First-principles data

With DFT (r2SCAN), we obtain for CaScNi2P2 in P-3m1 a mean Bader basin volume (Ca) of 13.1 Å³, a mean Bader basin volume (Sc) of 10.5 Å³, a mean Bader basin volume (Ni) of 15.2 Å³ and a mean Bader basin volume (P) of 21.5 Å³.